[GGA-PBEsol] SrNiAuZn2 [No. 63] (remark: doubtful): density of electronic states g(E) within roughly 0.2 eV on either side of the Fermi level = 0.534 states/eV per atom
[r²SCAN] AgRu(SO4)2 [No. 12]: calculated direct band gap = 0.76 eV